r²SCAN+D3(BJ) run on C50H60N4S2 (P-1), at 4 GPa finished: lowest q = 0 optical phonon frequency ν_opt (minus sign if imaginary) = 43.49 1/cm